First-principles data

## Cd5InPd2 (#156)
N12 results
volume of the unit cell: 159.6 Å³
number of atoms in the cell: 8

## NbMoWReSe8 (Pmm2)
DFT (LDA) results
unit cell volume (Z = 1): 230.9 Å³

## BaNiSb3 (#221)
r2SCAN+rVV10 results
volume of the conventional unit cell (Z = 1): 136.5 Å³
volume per atom: 27.30 Å³

## FePd9Ti2 (#123)
EAM (force field) results
cell volume V: 181.6 Å³
number of atoms in the cell: 12

## Mo5O17Tl4 (#2)
DFT (r2SCAN) results
unit cell volume (Z = 2): 853.8 Å³

## copper molybdate-III
r2SCAN+U results
volume of the unit cell: 133.6 Å³
number of formula units Z: 2

## TaO(PO4) (Cc)
hybrid DFT (HSE06) results
volume of the unit cell: 364.0 Å³
number of atoms in the cell: 28

## CuH6IrK2 (#164)
DFT (LDA) results
cell volume V: 128.5 Å³
number of formula units Z: 1

## Fe3Mn2Ni3Pt4 (#10)
PET-OMat-S (machine-learned potential) results
remark: not the ground state
volume of the conventional unit cell (Z = 1): 159.2 Å³

## MgS4Zn3 (#6)
DFT-PBEsol results
unit cell volume: 160.3 Å³
number of formula units Z: 1

## ClMg2P (#166)
r2SCAN+rVV10 results
volume of the unit cell (hexagonal axes, Z = 3): 239.0 Å³
volume per atom: 19.92 Å³

## PtZn8 (#139)
DFT-PBEsol results
unit cell volume: 249.3 Å³
number of atoms in the cell: 18
volume per atom: 13.85 Å³

## YFe2C2 (I4/mmm)
HISS results
volume of the unit cell: 109.8 Å³
number of atoms in the cell: 10
volume per atom: 10.98 Å³

## LuZr4In (Cmmm)
r2SCAN+SOC results
cell volume V: 284.8 Å³
number of atoms in the cell: 12
volume per atom: 23.73 Å³

## HfSi2Zr (#26)
MACE-MPA-0 (machine-learned potential) results
unit cell volume: 138.4 Å³
number of atoms in the cell: 8
volume per atom: 17.30 Å³

## indium nitride (InN) (#216)
PET-MAD-S 1.6 (machine-learned potential) results
unit-cell volume (Z = 4): 124.7 Å³

## CuPb2Sn (I4/mcm)
DFT (r2SCAN) results
unit cell volume: 797.8 Å³
number of formula units Z: 8

## CrF6KPd (#166)
r2SCAN+U results
unit cell volume (hexagonal axes, Z = 6): 803.5 Å³

## C11b CuHf2
r2SCAN+rVV10 results
unit cell volume: 109.9 Å³
number of formula units Z: 2

## BaO6SrTeZn (#216)
r2SCAN+rVV10 results
cell volume V: 516.4 Å³
number of atoms in the cell: 40

## A-type praseodymium(III) oxide
PET-OMat (a learned potential that was trained on PBE), at its own relaxed structure and not DFT's results
unit cell volume (Z = 1): 80.65 Å³

## GdGeO (#12)
hybrid DFT (HSE06) results
conventional cell volume: 220.3 Å³
number of formula units Z: 4

## As2Ni4P2PdRh3 (#25)
SevenNet-l3i5 (machine-learned potential) results
unit cell volume: 156.1 Å³
number of formula units Z: 1

## CoNbTaTi (#216)
DFT (LDA) results
cell volume V (Z = 4): 233.1 Å³